First-principles data

GGA-PBEsol run on PtCe [Cmcm], (110) facet, 3.6 Å thick film finished: magnetic moment = 0.49 μB per atom
r2SCAN meta-GGA run on Li5SbO5 [C2/m] finished: magnetic moment = 0.00 μB per atom